Computed values

When a film of orthorhombic FeAl3Si2(100) on orthorhombic SrIn2O4(100) is calculated with r²SCAN+rVV10 with HSE06 band edges (remark: this method failed a lab check: a barrier's change between two metals on one substrate), the φBn is -0.09 eV and the φBp is 3.58 eV.

We ran r²SCAN+rVV10 with HSE06 band edges on Pm-3m HoHg(100) on I41/a CaWO4(001) (remark: this method failed a lab check: a barrier's change between two metals on one substrate; 4f levels left out) and found that its φBn is 0.872 eV and its φBp is 4.71 eV.

When a film of cubic SrHg(110) on cubic CdS(110) is calculated with r²SCAN+rVV10 with HSE06 band edges (remark: this method failed a lab check: a barrier's change between two metals on one substrate), the φBn is 0.21 eV and the φBp is 1.90 eV.

When the ZnTe(001)–Bi interface is calculated with r²SCAN with HSE06 band edges (remark: this method failed a lab check: a barrier's change between two contacts on one III–V crystal; this method failed a lab check: a barrier's change between two nitrides or other such compounds on Si or Ge), the φBn is 1.43 eV and the φBp is 0.525 eV.

When Ir(111) on V2O5(001) (shcherbinaite structure) is calculated with r²SCAN+rVV10 with HSE06 band edges, the φBn is 0.51 eV.

When YGa6 on N-terminated diamond(001) is calculated with r²SCAN with HSE06 band edges (remark: this method failed its lab check), the φBn is 3.44 eV and the φBp is 1.85 eV.

We ran r²SCAN with HSE06 band edges on the GaN(000-1)–HfRh3 interface (remark: this method failed its lab check) and found that its φBn is 2.36 eV and its φBp is 0.79 eV.

We ran r²SCAN+rVV10 with HSE06 band edges on a film of cubic NiSi2(111) on cubic Ba2MgWO6(111) (remark: this method failed a lab check: a barrier's change between two metals on one substrate) and found that its φBn is 0.63 eV and its φBp is 3.66 eV.